Computed values

At the HSE06 level, the hydrogen interstitial in zinc-blende GaP shows a metastable (+/0) level relative to the valence band maximum of 1.62 eV, a metastable (+/0) level's depth below the conduction band minimum of 0.61 eV, a metastable (0/-) level relative to the valence band maximum of 0.96 eV and a metastable (0/-) level's depth below the conduction band minimum of 1.28 eV. At the r2SCAN level, NbNiGe (space group I4/mmm) shows an average QTAIM atomic volume of Nb of 14.9 Å3, an average QTAIM atomic volume of Ni of 11.7 Å3 and an average QTAIM atomic volume of Ge of 16.2 Å3. At the r2SCAN + spin-orbit coupling level, holes in PrCuSn (space group P63/mmc) (remark: The undoped crystal's own electrons and holes change the coefficient by 10 μV/K or more up to 10²¹ per cm³ at 300 K, up to 10²¹ at 600 K and up to 10²¹ at 900 K, and the second set's often at heavier doping and lower temperature too. Those values, of which some even have their sign reversed, hang on the overlap, and on giving electrons and holes the same relaxation time. r2SCAN can close a real gap. In the DFT code and without spin-orbit coupling, HSE06 gives these bands no gap) shows a thermoelectric power at 900 K and a carrier density of 1e+18 cm⁻³ of -21 uV/K, a thermoelectric power at 900 K and a carrier density of 1e+19 cm⁻³ of -21 uV/K, a thermoelectric power at 900 K and a carrier density of 1e+20 cm⁻³ of -20 uV/K and a thermoelectric power at 900 K and a carrier density of 1e+21 cm⁻³ of -11 uV/K. At the r2SCAN+rVV10 with HSE06 band edges level, a neodymium substitutional on molybdenum in MoTe$_{2}$ (space group P$\bar{6}$m2) (Wyckoff position 1a at (0, 0, 0), chemical potentials most favourable to the defect) (remark: further charges may be stable) shows a formation energy in the +1 charge state with the Fermi level at the valence band maximum of 3.40 eV, a formation energy in the 0 charge state with the Fermi level at the valence band maximum of 3.56 eV and a formation energy in the -1 charge state with the Fermi level at the valence band maximum of 4.01 eV. At the r2SCAN level, Sn$_{5}$Ni$_{3}$Sb (space group P2/m) shows a maximum ρλ over the transport axes of 27.1 ×10⁻¹⁶ Ω m². At the r2SCAN+U level, Mn$_{2}$BaO$_{4}$ (space group P2$_{1}$/m) shows a one-dimensional rms displacement of Ba atoms at 298 K of 0.089 Å, a one-dimensional rms displacement of Mn atoms at 298 K of 0.075 Å and a one-dimensional rms displacement of O atoms at 298 K of 0.085 Å. At the r2SCAN level, Rb3TeO4F (space group P-43m) shows a number of electrons in occupied 2p states per O atom of 5.0, a normalized first moment of the occupied O 2p projected density of states about the VBM of -1.25 eV, a number of electrons in occupied 2p states per F atom of 5.8 and a normalized first moment of the occupied F 2p projected density of states about the VBM of -0.15 eV. According to r2SCAN+rVV10, the single-layer GeSe/Ag(111) interface has an ideal work of separation (unrelaxed) of 0.903 J m⁻², an interfacial spacing of 2.716 Å, a WF of the contact of 4.474 eV and a VL shift on addition of the two-dimensional layer of -0.139 eV. At the r2SCAN+rVV10 with HSE06 band edges level, a silicon substitutional on arsenic in InAsS$_{4}$ (space group I$\bar{4}$) shows a ZPL (e⁻ capture at q = 0) of 2.05 eV, a relaxation energy for electron capture in charge state 0 of 0.72 eV, a mean phonon energy ħω for electron capture at q = 0 of 30 meV, a Huang–Rhys factor S (lower bound, electron capture, q = 0) of 24.0, a classical barrier for electron capture by multiphonon emission at a center of charge 0 of 0.61 eV and a photoluminescence peak energy for radiative recombination of a conduction-band electron with the defect in charge state 0 of 1.32 eV. According to HSE06, a pair made of a zirconium substitutional on aluminum and a magnesium substitutional on aluminum in 2H-AlN has a binding energy for Fermi level at the valence band maximum (positive if bound) of 0.18 eV, a binding energy for Fermi level in the middle of the gap (positive if bound) of 0.62 eV, a binding energy for Fermi level at the conduction band minimum (positive if bound) of -0.19 eV and a binding energy for neutral defects (positive if bound) of 4.54 eV. At the r2SCAN with HSE06 band edges level, a lanthanum substitutional on calcium in MgCa$_{4}$Si$_{2}$N$_{6}$ (space group Fddd) (16g site at (0.12, 0.12, 0.47), under growth conditions most favorable to the defect) (remark: further charges may be stable) shows a formation energy in the +1 charge state with the Fermi level at the valence band maximum of -1.84 eV, a formation energy in the -1 charge state with the Fermi level at the valence band maximum of 5.06 eV and a formation energy in the -2 charge state with the Fermi level at the valence band maximum of 8.77 eV. At the PBEsol level, Cd$_{5}$Ba (space group P6/mmm) (using the BaAg$_{5}$ cell parameters) shows an isotropically averaged Drude plasma energy of 5.048 eV, a ħω_p,ab of 4.707 eV, an intraband plasma energy for polarisation parallel to the c axis of 5.669 eV, a ρ$_{0λ}$ averaged over transport directions of 15.27 10⁻¹⁶ Ω m², an in-plane ρ$_{0}$ × λ (⊥ c) of 16.79 10⁻¹⁶ Ω m² and a ρ$_{0}$ × λ (∥ c) of 12.92 10⁻¹⁶ Ω m². At the r2SCAN+rVV10 level, Nb$_{2}$Tl$_{5}$S$_{4}$Cl$_{9}$ (space group Immm) shows a modulus of rigidity (G) of 10.5 GPa, a Young's modulus E of 27.7 GPa, a transverse contraction ratio of 0.32, a crystal density of 5.37 g/cc, a bulk modulus of 25.6 GPa and a Ranganathan–Ostoja-Starzewski anisotropy index of 1.5. At the LDA level, Sr15LaBi12Br4 (space group Im-3m) shows a modulus of rigidity (G) of 12 GPa and a Young's modulus E of 32 GPa. According to r2SCAN+rVV10, SrLiCsCl$_{4}$ (space group P2$_{1}$/m) has an electron effective mass along b of 0.41 mₑ, an electron m* (∥ c) of 0.45 mₑ and a conduction-band effective mass along the bc-plane normal of 0.55 mₑ. According to v2-sregTM, IrMn$_{2}$O$_{4}$ (space group Cmmm) has a largest atomic spin magnetic moment of 4.150 μ_B. According to r2SCAN with HSE06 band edges, a chromium substitutional on zinc in ZnBa$_{2}$O$_{3}$ (space group C2/c) has a no-phonon line energy for hole trapping by the defect in charge state +1 of 2.62 eV, a relaxation energy E$_{rel}$ (hole capture, initial charge +1) of 1.29 eV, an average vibrational quantum for hole capture by a center of charge +1 of 61 meV, a lower limit on the Huang–Rhys factor for hole capture by a center of charge +1 of 21.2, a classical activation energy for non-radiative capture of a hole by the defect with charge +1 of 0.34 eV and a free-to-bound emission peak (radiative hole capture, initial q = +1) of 1.33 eV. According to r2SCAN+rVV10, WV$_{2}$Se$_{4}$S$_{2}$ (space group P3m1) has a valence-band effective DOS at room temperature of 2.3e+19 per cm³, a VB1–VB2 splitting in the spin channel of the VBM of 0.27 eV and an energy separation between the spin-up and spin-down valence-band maxima of 0.05 eV. According to HSE06, a hexagonal NdPO$_{4}$(21$\bar{3}$0) slab (O (out of NdPO$_{6}$) termination above O, NdP (out of Nd$_{2}$P$_{2}$O$_{2}$), O, 3 O (out of NdPO$_{6}$), O, O, Nd$_{2}$P$_{2}$O (out of Nd$_{2}$P$_{2}$O$_{2}$) and O, from the bulk band edges) (remark: 4f levels left out) has a surface electron affinity (EA) of 1.61 eV. At the r2SCAN + spin-orbit coupling level, GeV$_{4}$Se$_{8}$ (space group I$\bar{4}$m2) shows an orbital moment of V for c-axis magnetisation of -0.020 μ_B and an orbital magnetic moment of vanadium with spins along the a axis of -0.021 μ_B. According to r2SCAN, an alpha-Ta$_{5}$Si$_{3}$(101) slab (space group I4/mcm) (half a plane of Ta termination above Si) has a WF of 4.18 eV. According to r2SCAN, Pt$_{2}$Co (space group I4/mmm) has an Im ε$_{inter}$ at ħω = 0.5 eV of 73, an Im ε$_{inter}$ at ħω = 0.75 eV of 67, an Im ε$_{inter}$ at ħω = 1 eV of 49, an Im ε$_{inter}$ at ħω = 1.25 eV of 47, an Im ε$_{inter}$ at ħω = 1.5 eV of 36 and an Im ε$_{inter}$ at ħω = 2 eV of 23. At the PBEsol level, InGaBAlP$_{4}$ (space group Pm) (remark: without LO-TO splitting) shows a top zone-centre optical mode of 625 cm⁻¹. According to r2SCAN+rVV10, Mn3RhTe8 (space group R-3m) has a calculated bandgap energy of 0.00 eV.